First-principles data

tetragonal Ag$_6$AlSn in P4/mmm, tetragonal; r2SCAN; shear modulus 25.2 GPa; Young's modulus 69.7 GPa; Poisson ratio 0.38; density 9.28 g/cm³; hydrostatic bulk modulus 96.7 GPa; universal anisotropy index 1.8
orthorhombic Ca$_3$LaSe$_4$ in Cmmm, orthorhombic; r2SCAN+rVV10; daylight through a 10 nm film 92 %; width of hyperbolic range 0.00 eV; mean interband ε2 from 800 to 2500 nm 0.66
tetragonal ordered Mg$_{0.25}$Hg$_{0.25}$Zn$_{0.5}$Te in I-4, tetragonal; HSE06; calculated least direct gap 1.78 eV
monoclinic RbPbMnBr$_5$ in C2/c, monoclinic; r2SCAN + SOC; magnetic anisotropy constant 0.025 MJ/m³; magnetic anisotropy energy 0.045 meV per magnetic atom
MnPtBr6 in R-3; HSE06; mean distance to the nearest neighbour 2.513 Å; lattice constant a 6.514 Å; lattice constant c 17.56 Å; mean distance from the Br site to its 2 nearest neighbours 2.599 Å
monoclinic Ca$_8$Cr$_3$N$_8$ in C2/m, monoclinic; r2SCAN; electrons per atom (filled shells, Cr 3d) 4.7; band centre from the Fermi level (filled shells, Cr 3d) -3.40 eV; electrons per atom (filled shells, N 2p) 4.4; band centre from the Fermi level (filled shells, N 2p) -4.03 eV
TaRuCoZn in F-43m; HISS (remark: doubtful); calculated band gap 0.55 eV
tetragonal LaAu$_{12}$ in I4/mmm, tetragonal; r2SCAN; energy of formation -0.24 eV per atom
Ca2RuGa in R3m; r2SCAN+rVV10; width of hyperbolic range 0.00 eV; mean interband ε2 from 800 to 2500 nm 23
trigonal Ca$_2$MgSn$_3$Te$_6$ in P-3m1, trigonal; HSE06+D3; energy of formation -0.91 eV per atom
orthorhombic Hf$_2$ZrNi$_2$AuZn$_3$ in Amm2, orthorhombic; r2SCAN; field gradient Vzz (Zr) 2.89 ×10²¹ V/m²; field gradient's asymmetry (Zr) 0.24
HgCdSeS in R3m, S vacancy, in the growth that favours it most; r2SCAN+rVV10 with HSE06 band edges (remark: further charges may be stable); formation energy with Fermi level at valence band top (charge +2) 0.70 eV; formation energy with Fermi level at valence band top (charge 0) 1.29 eV
Ba2YTaO6 in C2/m; r2SCAN; electrons per atom (filled shells, O 2p) 5.1; band centre from the valence band top (filled shells, O 2p) -1.63 eV
trigonal GaSiO$_3$ in P-31m, trigonal, +0.75% shear deformation between [0001] and [11-20]; HSE06; calculated band gap 5.44 eV
Fm-3m TiC(100) on Pnma CaTiO3(001); r2SCAN+rVV10; shortest distance across 1.42 Å; interface dipole 0.75 eV
monoclinic Na$_2$Bi$_8$Se$_{13}$ in C2/m, monoclinic; r2SCAN+rVV10; energy of formation -0.57 eV per atom
cubic Ti$_5$Pt$_3$ in Im-3m, cubic, in the unit cell of Ti$_5$Rh$_3$; TM; density of states within about 0.2 eV of the Fermi level 0.861 states/eV per atom
monoclinic PtCu$_2$Au$_6$ in C2/m, monoclinic; r2SCAN; calculated band gap 0.00 eV
orthorhombic Au$_2$O$_3$ in Fdd2, orthorhombic, missing oxygen atom (V$_\text{O}$), Wyckoff 8a, (x, y, z) = (0, 0, 0.06), μ$_i$ fixed by the compound's decomposition products; r2SCAN with HSE06 band edges; formation energy with Fermi level in mid gap 0.61 eV
tetragonal CuBe$_2$GaTe$_4$ in I-42m, tetragonal; r2SCAN+rVV10; vibrational free energy (50 K) 37 meV/atom; vibrational free energy (100 K) 33 meV/atom; vibrational free energy (200 K) 13 meV/atom; vibrational free energy (298 K) -16 meV/atom; vibrational free energy (600 K) -147 meV/atom; vibrational free energy (1000 K) -380 meV/atom
SnGe2O6 in P42/mnm; DD-r2SCANH with spin-orbit coupling; calculated band gap 4.38 eV
CsNaAsH in P3m1; DSH; calculated smallest direct gap 2.344 eV
amorphous Al61Si34B5 oxynitride with 42% N; r2SCAN+rVV10 (remark: a learned potential made the glass); density 2.998 g/cm³; Young's modulus 183.079 GPa; mean coordination of the cations 4.226; mean bond length 1.788 Å; formation energy -2.257 eV/atom
monoclinic BiGaZrO$_5$ in C2/c, monoclinic; HSE06; calculated least direct gap 3.19 eV; calculated band gap with spin-orbit coupling 2.74 eV; calculated least direct gap with spin-orbit coupling 2.81 eV
Ru2HfGe in Fm-3m; r2SCAN; nearest neighbours (Ru–Ge) 2.69 Å; nearest neighbours (Ru–Hf) 2.69 Å
Zr2InN in P63/mmc; r2SCAN; compliances at 0 K (S11 + S12) 4.04 1/TPa; compliances at 0 K (S13) -1.62 1/TPa; compliances at 0 K (S33) 5.59 1/TPa
triclinic ordered Ta$_{0.5}$Nb$_{3.5}$Al$_{0.5}$Ga$_{0.5}$Ge in P1, triclinic; r2SCAN; energy of formation -0.37 eV per atom
orthorhombic V$_2$RhIr$_3$ in Cmmm, orthorhombic; r2SCAN; colour CIELAB (L*) 86; colour CIELAB (a*) 0.00; colour CIELAB (b*) -1; colour CIELAB (C*) 1
K3Sm(PO4)2 in P21/m; r2SCAN; mean electronic permittivity 2.72
orthorhombic CaZrO$_3$ in Pnma, orthorhombic, uniaxial [010] strain of -0.8%; r2SCAN; calculated smallest direct gap 4.539 eV
cubic Ba$_2$BiCdO$_6$ in Fm-3m, cubic; r2SCAN+rVV10; shear modulus 60 GPa; Young's modulus 154 GPa
rhombohedral YSc$_2$MgGa$_4$ in R-3m, rhombohedral; r2SCAN; resistivity times mean free path along worst axis 16.3 ×10⁻¹⁶ Ω m²